Calculated properties

r2SCAN predicts that Ca2RhSn2 (C2/m) has an average Bader charge of Ca of 1.38 e, an average Bader charge of Rh of -1.26 e and an average Bader charge of Sn of -0.75 e. r2SCAN predicts that Ca3Zn9Ga2 (#71) has an average Bader charge of Ca of 1.36 e, an average Bader charge of Zn of -0.37 e and an average Bader charge of Ga of -0.37 e. r2SCAN predicts that La2Pd4CuAs3 (#115) has an average Bader charge of La of 1.64 e, an average Bader charge of Pd of -0.48 e, an average Bader charge of Cu of 0.03 e and an average Bader charge of As of -0.46 e. r2SCAN gives Zr6MoPd (#139) an average Bader charge of Zr of 0.49 e, an average Bader charge of Mo of -1.29 e and an average Bader charge of Pd of -1.63 e.